Computed values

| Formula | Space group | Method | Result |
|---|---|---|---|
| As2 Ba1 Fe1 O8 | #12 | r2SCAN+U | unit cell volume (Z = 2) 339.8 Å³ |
| Ca1 Ge2 O5 | #64 | r2SCAN | unit cell volume (Z = 8) 698.9 Å³ |
| Nb-Mo-Al compound NbMoAl | #74 | PBEsol | unit cell volume 193.4 Å³; number of atoms in the cell 12 |
| Nb-Rh compound NbRh5 | #65 | HSE06 | unit cell volume (Z = 2) 168.4 Å³ |
| cadmium platinum oxide (CdPt3O6) | #65 | HSE06 | unit cell volume (20 atoms) 231.4 Å³ |
| ruthenium cobalt silicide (Ru6CoSi7) | #123 | MACE-MPA-0 (machine-learned potential) | unit cell volume 172.8 Å³; number of atoms in the cell 14 |
| Bi2 Ca2 O12 Ta2 Ti1 | #1 | r2SCAN | unit cell volume 488.7 Å³; number of atoms in the cell 38 |
| cobalt gallium selenide (CoGa2Se4) | #164 | r2SCAN+rVV10 | unit cell volume 155.0 Å³; number of formula units Z 1; volume per atom 22.15 Å³ |